Compound & System & Functional & Remark & Metastable transition level above valence band (0/-1) [eV] \\
\hline
baddeleyite-type HfO$_2$ & Sr$_{\mathrm{Hf}}$ defect & DFT-r2SCAN & the host may rearrange around Sr_Hf(0) & 0.38 \\